Simulation summary

a learned potential run on Si₀.₆₇La₀.₁₄Sr₀.₁₄Sc₀.₀₅O₁.₂₄N₀.₃₅ glass finished: density = 3.540 g/cc, number of atoms per unit volume = 71.173 atoms/nm³, mean cation coordination number = 4.953
r²SCAN+rVV10 run on 68.4SiO₂–19.1B₂O₃–12.5P₂O₅ glass (mol%) (remark: a learned potential made the glass) finished: density = 2.25 g/cc
r²SCAN run on Ag2ZnSiO4 (C2221) finished: density = 5.85 g/cc, energy above the convex hull of competing phases = 26 meV per atom, E_coh per atom = 4.50 eV/atom
r²SCAN run on Sc2Hf3ZrC4N2 (Pmma) finished: density = 8.94 g/cc, energy above the convex hull of competing phases = 28 meV per atom, E_coh per atom = 7.48 eV/atom, DOS(EF) = 0.09 per eV per atom
r²SCAN+U run on I1 Mn1 Na1 O6 (P312) finished: density = 4.46 g/cc, energy above the convex hull of competing phases = -39 meV per atom
r²SCAN+U+rVV10 run on Bi1 Co1 Ge1 O5 (P2₁/c) finished: density = 6.61 g/cc, energy above the convex hull of competing phases = 104 meV per atom
r²SCAN+rVV10 run on As2S5 (Fdd2) finished: density = 2.67 g/cc, energy above the convex hull of competing phases = 65 meV per atom, E_coh per atom = 3.13 eV/atom
r²SCAN+rVV10 run on 49.3In₂O₃–29.9SnO₂–20.9MgO glass (mol%) (remark: a learned potential made the glass) finished: density = 6.516 g/cc, Young modulus = 109.635 GPa, mean cation coordination number = 5.671, bond length (mean) = 2.127 Å, E_form = -1.899 eV/atom